{"formula": "monoclinic In3Ga5N7Sb", "sg": "Pm, No. 6", "xc": "PET-OMat-S (machine-learned potential)", "ΔEf [eV/atom]": -0.1}